First-principles data

Mg₂RhPt (P4/mmm) | r2SCAN meta-GGA | unscreened Drude ħω_p 6.02 eV | unscreened plasma energy (minimum over polarisation directions) 5.91 eV | energy of the lowest-lying plasmon 15.42 eV | localized surface plasmon resonance quality factor −ε1/ε2 at 633 nm 0.62 | total solar absorptance of an opaque surface 33 % | light transmittance τv of a 10 nm layer 29 %
CsWBr6 (R-3m), +4.5% biaxial strain in the (0001) plane | DFT-LDA | frequency of the lowest Γ-point optical mode (negative values denote imaginary frequencies) -29.49 1/cm